Simulation summary

Formula	Space group	Functional	Remark	Result
Al$_{2}$CO	#122	r2SCAN	-	cell volume 178.7 Å³; number of formula units Z 4
In$_{5}$ScN$_{6}$	#8	PET-MAD-S 1.6 (machine-learned potential)	-	cell volume (Z = 2) 369.8 Å³
LaRu$_{3}$Si$_{2}$	#191	PBEsol	-	cell volume 97.91 Å³; number of formula units Z 1
cubic ScN	-	r2SCAN	-	cell volume (Z = 4) 91.78 Å³; volume per atom 11.47 Å³
ScZr3P2	I4mm	PET-OMAD-S (machine-learned potential)	-	cell volume 216.6 Å³; number of atoms in the cell 12; volume per atom 18.05 Å³
As$_{4}$S$_{3}$Se$_{3}$	#8	MACE-MPA-0+D3(BJ) (machine-learned potential)	-	cell volume 463.8 Å³; number of formula units Z 2
ordered Sr$_{0.5}$Ca$_{1.5}$Zn	#99	r2SCAN	-	cell volume 192.0 Å³; number of atoms in the cell 6
Mo2Ni	I4/mcm	PBEsol	-	cell volume 164.4 Å³; number of formula units Z 4; volume per atom 13.70 Å³
Mg7FeGe4O16	P-1	PBE+U	-	cell volume 317.8 Å³; number of atoms in the cell 28
ordered Ni$_{2}$Ge$_{0.5}$Sn$_{0.5}$	#187	r2SCAN	-	cell volume 75.71 Å³; number of atoms in the cell 6
Na$_{2}$ZnGeTe$_{4}$	#82	PBEsol	doubtful: it relaxed to a cell whose proportions differ from the given one's by over 8%	cell volume (16 atoms) 518.7 Å³
epsilon-Fe$_{2}$O$_{3}$	-	r²SCAN+U	-	cell volume (40 atoms) 427.2 Å³
BrF$_{5}$	#36	r²SCAN+D3(BJ)	-	cell volume (Z = 4) 355.7 Å³
VMoS$_{4}$F	#2	r²SCAN+rVV10	-	cell volume 758.1 Å³; number of formula units Z 6
spinel MgIn$_{2}$O$_{4}$	#227	r2SCAN	-	cell volume 715.6 Å³; number of atoms in the cell 56
VTaC$_{2}$	#166	rev-vdW-DF2	-	cell volume (hexagonal axes, Z = 3) 120.7 Å³; volume per atom 10.06 Å³
TaRhCoCd	I-4m2	WC	-	cell volume (Z = 2) 117.7 Å³
NaTeF5	Pnma	r²SCAN+rVV10	-	cell volume (28 atoms) 410.8 Å³
ZrSnPtS$_{6}$	#8	r²SCAN+rVV10	-	cell volume (Z = 2) 386.4 Å³
Cd$_{2}$Nb$_{2}$O$_{7}$	#227	r2SCAN	-	cell volume 1121 Å³; number of atoms in the cell 88
Y$_{5}$MnGa$_{3}$	#193	r2SCAN	-	cell volume (18 atoms) 442.4 Å³
TaON	I41md	r²SCAN+rVV10	-	cell volume (Z = 4) 155.9 Å³
CdBeH$_{2}$F$_{2}$	#65	rev-vdW-DF2	-	cell volume (Z = 2) 147.7 Å³; volume per atom 12.31 Å³
PbSi$_{3}$C$_{3}$Sn	#156	PBE	-	cell volume (8 atoms) 131.6 Å³
Rb2FeSnBr6	Immm	r²SCAN+U+rVV10	-	cell volume 664.0 Å³; number of formula units Z 2; volume per atom 33.20 Å³
CoAu$_{2}$Ag	#12	PBEsol	-	cell volume (8 atoms) 123.8 Å³; volume per atom 15.48 Å³
ZnCu2Al3	P4/mmm	SevenNet-0 (machine-learned potential)	doubtful: it relaxed to a cell whose proportions differ from the given one's by over 8%	cell volume (6 atoms) 85.54 Å³
TiRuO$_{3}$	#148	HISS	-	cell volume (hexagonal axes) 308.6 Å³; number of formula units Z 6
orthorhombic KNbO$_{3}$	-	r2SCAN	-	cell volume 130.0 Å³; number of atoms in the cell 10; volume per atom 13.00 Å³
NiRuCu$_{3}$	#44	PBEsol	-	cell volume 116.1 Å³; number of atoms in the cell 10
AgCNTe	#58	PET-OMat-S (machine-learned potential)	-	cell volume (16 atoms) 458.1 Å³
TaNbMo$_{2}$Al$_{12}$	#47	PBEsol	-	cell volume 243.8 Å³; number of formula units Z 1